Compound, Space group, Functional, Remark, Magnetic moment [μB per formula unit]
Cs1 Ga2 Li2 Sn2, R-3m, r²SCAN, -, 0.00
C6 Li2 Se3 Sr2, P-3m1, r2SCAN+rVV10, -, 0.00
La6Co3Ge, P21/m, r²SCAN, -, 0.00
Ni1 Ru1 Si1, P4/nmm, WC, another spin order may be lower, 0.75